r2SCAN+rVV10 gives CsScO2 in Pbca a mean atomic volume of 20.2 Å³/atom.
r2SCAN predicts that Ta4W14Si36C in Pm (ISPIN = 1) has a volumetric mass density of 9.62 g cm⁻³, a cohesion energy of 6.04 eV atom⁻¹ and a DOS at the Fermi level of 0.221 per eV per atom.
HSE06 predicts that TlAgBiCl6 in C2 has a calculated band gap Eg of 0.86 eV.
r2SCAN+U and HSE06 gives Sr3LaMn2W2O12 in P1 (remark: signs depend on the cell's orientation) a piezoelectric stress coefficient e11 of -0.04 C/m2, a piezoelectric stress coefficient e12 of 0.08 C/m2, a piezoelectric stress coefficient e13 of -0.01 C/m2, a piezoelectric stress coefficient e14 of -0.10 C/m2, a piezoelectric stress coefficient e15 of -0.07 C/m2 and a piezoelectric stress coefficient e16 of -0.21 C/m2.